DFT results

1. antifluorite Li2O: HSE06, on r2SCAN+rVV10's cells HSE06 gap's slope with pressure 28.0 meV per GPa, HSE06 gap's slope with the logarithm of the volume -2.37 eV